Simulation summary

Calculations on Hf3Si5Ge (C2) with r²SCAN yield a unit cell volume of 292.9 Å³ and a number of atoms in the cell of 18. Calculations on LaGdGa2Al6 (Amm2) with r²SCAN yield a conventional cell volume of 401.7 Å³, a number of atoms in the cell of 20 and a volume per atom of 20.09 Å³. Calculations on RbKCo2Br6 (C2/c) with r2SCAN+U+rVV10 yield a unit cell volume of 1348 Å³ and a number of formula units Z of 4. Calculations on KRuO3 (R-3) with SevenNet-l3i5 (machine-learned potential) yield a volume of the conventional unit cell (hexagonal axes, 30 atoms) of 450.1 Å³. Calculations on La2Au2SnSi (P3m1) with r²SCAN yield a volume of the conventional unit cell of 151.1 Å³ and a number of formula units Z of 1. Calculations on Sc2SiS (Cmcm) with r2SCAN+rVV10 yield a volume of the conventional unit cell of 284.2 Å³, a number of formula units Z of 4 and a volume per atom of 17.76 Å³. With r2SCAN+U, we obtain for AuHfTiO5 (Pbcn) a unit cell volume (64 atoms) of 810.9 Å³ and a volume per atom of 12.67 Å³. With r²SCAN, we obtain for Mg3Rh2Cd3 (P-62m) a unit-cell volume of 145.1 Å³ and a number of atoms in the cell of 8. Calculations on PbGd8O13 (P21/m) with r²SCAN yield a volume of the unit cell of 660.0 Å³ and a number of atoms in the cell of 44. With r²SCAN, we obtain for Nb48BeSi15 (P1) a unit-cell volume of 1085 Å³ and a number of atoms in the cell of 64. Calculations on CuLaOTe (P4/nmm) with CHGNet 0.3.0 (machine-learned potential) yield a cell volume V of 167.3 Å³ and a number of atoms in the cell of 8. Calculations on Li4SrTe2Br2 (P4/mmm) with PBE+D3(BJ) yield a cell volume (9 atoms) of 253.3 Å³. Calculations on sodium cobalt oxide (NaCoO2) (Pna21) with r²SCAN yield a unit cell volume (16 atoms) of 211.0 Å³. With r2SCAN+rVV10, we obtain for CrOF (P3m1) a unit-cell volume (Z = 1) of 33.54 Å³. With r²SCAN, we obtain for Ga4Al3P2As5 (Imm2) a volume of the conventional unit cell of 617.9 Å³ and a number of atoms in the cell of 28. Calculations on SrCaZr2O6 (I-42m) with SevenNet-0 (machine-learned potential) yield a cell volume V (20 atoms) of 279.4 Å³ and a volume per atom of 13.97 Å³.